First-principles data

Ta2VCo3 (P63/mmc) by r2SCAN -> decomposition energy ΔE_d (compound minus competing phases) 17 meV/atom, DOS at E_F 0.86 per eV per atom
Mo3Si4 (I4/mmm) by r2SCAN -> decomposition energy ΔE_d (compound minus competing phases) 250 meV/atom, energy of cohesion 5.28 eV per atom, DOS at E_F 0.63 per eV per atom